- CaNiGa2 (Cmcm): DFT (r2SCAN) resistivity at 300 K (a) 16 μΩ cm, resistivity at 300 K (b) 33 μΩ cm, resistivity at 300 K (c) 13 μΩ cm
- 3R-calcium digermanide (R-3m): DFT (r2SCAN) resistivity at 300 K (a) 66 μΩ cm, resistivity at 300 K (c) 36 μΩ cm